Computed values

At the r2SCAN level, Zr2Cr3Ni [Cmcm] shows a max. atomic moment of 2.61 μ_B, a magnetisation μ0M of 0.28 T, an absolute spin polarisation at the Fermi level of 16 % and an energy change from FM to the most stable non-FM ordering of -192 meV per magnetic atom.
According to r2SCAN, LaB12H12 [P31c, no. 159] has a principal EFG component Vzz at the La site of -8.37 ×10²¹ V/m², an asymmetry parameter of the electric field gradient at La of 0.00, an absolute value of eQV_zz/h at the lanthanum nucleus of 41.7 MHz and a highest-frequency La NQR line of 8.94 MHz.